Simulation summary

CaScAgAu (space group P4mm) was studied in DFT-r2SCAN, where its energy above the convex hull equals 27 meV per atom, its crystal binding energy relative to isolated atoms equals 3.66 eV atom⁻¹, its Fermi-level density of states equals 0.70 per eV per atom, its Sommerfeld constant without mass enhancement equals 6.64 mJ/(mol K²), its mass density equals 7.40 g/cm3 and its formation enthalpy with spin-orbit coupling equals -0.580 eV atom⁻¹.